At the r2SCAN level, FeMnTi2 [Fm-3m, No. 225] (remark: metallic, and in good metals electrons carry most of the heat) shows a K/μ of 1.23, a speed of sound (longitudinal) of 4.42 km s⁻¹, a shear wave velocity of 2.76 km s⁻¹, an average speed of sound of 3.04 km s⁻¹, a Debye temp. of 375 K and an amorphous limit of the lattice thermal conductivity of 0.95 W/(m K).

At the r2SCAN+rVV10 level, SnHfS3 [Pnma, No. 62] shows a K/μ of 1.53, a speed of sound (longitudinal) of 3.33 km s⁻¹, a shear wave velocity of 1.97 km s⁻¹, an average speed of sound of 2.18 km s⁻¹, a Debye temp. of 226 K and an amorphous limit of the lattice thermal conductivity of 0.49 W/(m K).

At the r2SCAN level, Ca2IrPt3Ga4 [P-4m2] (remark: metallic, and in good metals electrons carry most of the heat) shows a K/μ of 3.65, a speed of sound (longitudinal) of 4.04 km s⁻¹, a shear wave velocity of 1.81 km s⁻¹, an average speed of sound of 2.04 km s⁻¹, a Debye temp. of 230 K and an amorphous limit of the lattice thermal conductivity of 0.61 W/(m K).

At the r2SCAN level, MnTa3 [P4/mmm, No. 123] (remark: metallic, and in good metals electrons carry most of the heat) shows a K/μ of 2.63, a speed of sound (longitudinal) of 4.66 km s⁻¹, a shear wave velocity of 2.34 km s⁻¹, an average speed of sound of 2.62 km s⁻¹, a Debye temp. of 309 K and an amorphous limit of the lattice thermal conductivity of 0.81 W/(m K).

According to r2SCAN+rVV10, C14H6K2O18Tb2 [P-1] has a K/μ of 2.29, a speed of sound (longitudinal) of 4.41 km s⁻¹, a shear wave velocity of 2.32 km s⁻¹, an average speed of sound of 2.59 km s⁻¹, a Debye temp. of 342 K and an amorphous limit of the lattice thermal conductivity of 0.99 W/(m K).

At the r2SCAN level, potassium hexahydro-closo-hexaborate [Fm-3m, No. 225] shows a K/μ of 1.96, a speed of sound (longitudinal) of 4.54 km s⁻¹, a shear wave velocity of 2.50 km s⁻¹, an average speed of sound of 2.79 km s⁻¹, a Debye temp. of 362 K and an amorphous limit of the lattice thermal conductivity of 1.0 W/(m K).

According to r2SCAN, Fe3CrNb2 [R-3m, No. 166] (remark: metallic, and in good metals electrons carry most of the heat) has a K/μ of 1.94, a speed of sound (longitudinal) of 5.85 km s⁻¹, a shear wave velocity of 3.24 km s⁻¹, an average speed of sound of 3.61 km s⁻¹, a Debye temp. of 450 K and an amorphous limit of the lattice thermal conductivity of 1.2 W/(m K).

According to r2SCAN, Ir2Y2Si2C [C2/m, No. 12] (remark: metallic, and in good metals electrons carry most of the heat) has a K/μ of 1.73, a speed of sound (longitudinal) of 5.46 km s⁻¹, a shear wave velocity of 3.12 km s⁻¹, an average speed of sound of 3.47 km s⁻¹, a Debye temp. of 404 K and an amorphous limit of the lattice thermal conductivity of 1.0 W/(m K).

According to r2SCAN, ZnCdMg2S4 [I-42m, No. 121] has a K/μ of 2.83, a speed of sound (longitudinal) of 5.36 km s⁻¹, a shear wave velocity of 2.63 km s⁻¹, an average speed of sound of 2.95 km s⁻¹, a Debye temp. of 312 K and an amorphous limit of the lattice thermal conductivity of 0.74 W/(m K).

At the r2SCAN level, Rh9La3GeB2 [P-3m1, No. 164] (remark: metallic, and in good metals electrons carry most of the heat) shows a K/μ of 4.83, a speed of sound (longitudinal) of 4.62 km s⁻¹, a shear wave velocity of 1.86 km s⁻¹, an average speed of sound of 2.11 km s⁻¹, a Debye temp. of 246 K and an amorphous limit of the lattice thermal conductivity of 0.71 W/(m K).

According to r2SCAN+rVV10, In5Ga2Bi4 [P-1] (remark: metallic, and in good metals electrons carry most of the heat) has a K/μ of 3.97, a speed of sound (longitudinal) of 2.37 km s⁻¹, a shear wave velocity of 1.03 km s⁻¹, an average speed of sound of 1.16 km s⁻¹, a Debye temp. of 114 K and an amorphous limit of the lattice thermal conductivity of 0.27 W/(m K).

According to r2SCAN, Sc3PtAu2 [P4/mmm] (remark: metallic, and in good metals electrons carry most of the heat) has a K/μ of 3.08, a speed of sound (longitudinal) of 4.13 km s⁻¹, a shear wave velocity of 1.97 km s⁻¹, an average speed of sound of 2.21 km s⁻¹, a Debye temp. of 248 K and an amorphous limit of the lattice thermal conductivity of 0.63 W/(m K).

At the r2SCAN level, VLaSe3 [Pnma, No. 62] shows a K/μ of 1.72, a speed of sound (longitudinal) of 4.66 km s⁻¹, a shear wave velocity of 2.66 km s⁻¹, an average speed of sound of 2.96 km s⁻¹, a Debye temp. of 311 K and an amorphous limit of the lattice thermal conductivity of 0.69 W/(m K).

At the r2SCAN level, RhFe6V [P4/mmm, No. 123] (remark: metallic, and in good metals electrons carry most of the heat) shows a K/μ of 1.97, a speed of sound (longitudinal) of 6.04 km s⁻¹, a shear wave velocity of 3.33 km s⁻¹, an average speed of sound of 3.71 km s⁻¹, a Debye temp. of 477 K and an amorphous limit of the lattice thermal conductivity of 1.3 W/(m K).

At the r2SCAN level, La3YTi4O14 [R-3m] shows a K/μ of 1.97, a speed of sound (longitudinal) of 7.64 km s⁻¹, a shear wave velocity of 4.21 km s⁻¹, an average speed of sound of 4.69 km s⁻¹, a Debye temp. of 600 K and an amorphous limit of the lattice thermal conductivity of 1.7 W/(m K).

According to r2SCAN, CoTa2P [P2_1/m, No. 11] (remark: metallic, and in good metals electrons carry most of the heat) has a K/μ of 1.89, a speed of sound (longitudinal) of 5.69 km s⁻¹, a shear wave velocity of 3.17 km s⁻¹, an average speed of sound of 3.53 km s⁻¹, a Debye temp. of 434 K and an amorphous limit of the lattice thermal conductivity of 1.1 W/(m K).